Computed values

Q: What does DFT-r2SCAN give for rhombohedral InGaN2 (R-3m)?
A: The unit cell volume (hexagonal axes) is 132.4 Å³, the number of formula units Z is 3 and the volume per atom is 11.03 Å³.